[r2SCAN+rVV10] Y4BaTe6 in Cmcm: states at the Fermi level per eV per atom of its element (Ba 5d) = 0.10, states at the Fermi level per eV per atom of its element (Y 4d) = 0.79, states at the Fermi level per eV per atom of its element (Te 5s) = 0.004, states at the Fermi level per eV per atom of its element (Te 5p) = 0.072
[r2SCAN] Pd2ScLa in R-3m: states at the Fermi level per eV per atom of its element (La 5d) = 1.07, states at the Fermi level per eV per atom of its element (La 4f) = 0.095, states at the Fermi level per eV per atom of its element (Sc 3d) = 1.01, states at the Fermi level per eV per atom of its element (Pd 4d) = 0.11
[r2SCAN] Al2Cu2PdFeHf2 in P-4m2: states at the Fermi level per eV per atom of its element (Hf 5d) = 0.90, states at the Fermi level per eV per atom of its element (Fe 3d) = 0.59, states at the Fermi level per eV per atom of its element (Pd 4d) = 0.18, states at the Fermi level per eV per atom of its element (Cu 3d) = 0.19, states at the Fermi level per eV per atom of its element (Al 3p) = 0.31
[r2SCAN] YInSn2 in P4/mmm: states at the Fermi level per eV per atom of its element (Y 4d) = 0.45, states at the Fermi level per eV per atom of its element (In 5s) = 0.14, states at the Fermi level per eV per atom of its element (In 5p) = 0.22, states at the Fermi level per eV per atom of its element (Sn 5s) = 0.064, states at the Fermi level per eV per atom of its element (Sn 5p) = 0.34
[r2SCAN] AuPt2ZnO6 in Cmmm: states at the Fermi level per eV per atom of its element (Zn 3d) = 0.004, states at the Fermi level per eV per atom of its element (Pt 5d) = 0.54, states at the Fermi level per eV per atom of its element (Au 5d) = 0.25, states at the Fermi level per eV per atom of its element (O 2p) = 0.14
[r2SCAN+rVV10] AgBa2Sb3 in Fmmm: states at the Fermi level per eV per atom of its element (Ba 5d) = 0.18, states at the Fermi level per eV per atom of its element (Ag 4d) = 0.026, states at the Fermi level per eV per atom of its element (Sb 5s) = 0.049, states at the Fermi level per eV per atom of its element (Sb 5p) = 0.36
[r2SCAN] Ga2CuTi3 in P4/mmm: states at the Fermi level per eV per atom of its element (Ti 3d) = 0.75, states at the Fermi level per eV per atom of its element (Cu 3d) = 0.13, states at the Fermi level per eV per atom of its element (Ga 4s) = 0.011, states at the Fermi level per eV per atom of its element (Ga 4p) = 0.13
[r2SCAN] Zn2IrMg4 in R-3m: states at the Fermi level per eV per atom of its element (Ir 5d) = 0.33, states at the Fermi level per eV per atom of its element (Zn 3d) = 0.003
[r2SCAN] MoW5 in Cmmm: states at the Fermi level per eV per atom of its element (W 5d) = 0.32, states at the Fermi level per eV per atom of its element (Mo 4d) = 0.40
[r2SCAN] Al3Pt2Ba in C2/m: states at the Fermi level per eV per atom of its element (Ba 5d) = 0.43, states at the Fermi level per eV per atom of its element (Pt 5d) = 0.18, states at the Fermi level per eV per atom of its element (Al 3p) = 0.33
[r2SCAN] Ba4Ni3CoS8 in Amm2: states at the Fermi level per eV per atom of its element (Ba 5d) = 0.076, states at the Fermi level per eV per atom of its element (Ni 3d) = 0.91, states at the Fermi level per eV per atom of its element (Co 3d) = 0.48, states at the Fermi level per eV per atom of its element (S 3p) = 0.15
[r2SCAN] Ga2Au2Cu in Cmc21: states at the Fermi level per eV per atom of its element (Cu 3d) = 0.096, states at the Fermi level per eV per atom of its element (Au 5d) = 0.078, states at the Fermi level per eV per atom of its element (Ga 4s) = 0.095, states at the Fermi level per eV per atom of its element (Ga 4p) = 0.27
[r2SCAN] Mn in Im-3m: states at the Fermi level per eV per atom of its element (Mn 3d) = 0.51
[r2SCAN] Ga2Pd3Sr3 in Cmcm: states at the Fermi level per eV per atom of its element (Sr 4d) = 0.39, states at the Fermi level per eV per atom of its element (Pd 4d) = 0.16, states at the Fermi level per eV per atom of its element (Ga 4s) = 0.043, states at the Fermi level per eV per atom of its element (Ga 4p) = 0.76
[r2SCAN] InCu2Tm in Fm-3m: states at the Fermi level per eV per atom of its element (Tm 5d) = 0.66, states at the Fermi level per eV per atom of its element (Cu 3d) = 0.083, states at the Fermi level per eV per atom of its element (In 5s) = 0.016, states at the Fermi level per eV per atom of its element (In 5p) = 0.30
[r2SCAN] PtNiMgSc in F-43m: states at the Fermi level per eV per atom of its element (Sc 3d) = 0.71, states at the Fermi level per eV per atom of its element (Ni 3d) = 0.55, states at the Fermi level per eV per atom of its element (Pt 5d) = 0.24